r2SCAN+rVV10 gives Cs3Tb3PuS8 (space group R-3m) a field gradient Vzz (Cs) of -15.2 ×10²¹ V/m², a field gradient's asymmetry (Cs) of 0.44, a quadrupole coupling size (Cs) of 1.26 MHz and a highest NQR line (Cs) of 0.265 MHz.